First-principles data

Pa2Co4GaP3 (space group P-4m2) by r²SCAN → energy above hull 0.0 meV/atom, cohesive energy 5.34 eV/atom, states at Fermi level 0.37 per eV per atom, unenhanced Sommerfeld coefficient 8.7 mJ/(mol K²), density 10.11 g/cm³, formation energy with spin-orbit coupling -0.889 eV/atom
vasilite (Pd₁₆S₇) by r²SCAN → energy above hull 0.0 meV/atom, cohesive energy 4.07 eV/atom, states at Fermi level 0.68 per eV per atom, unenhanced Sommerfeld coefficient 36.6 mJ/(mol K²), density 8.82 g/cm³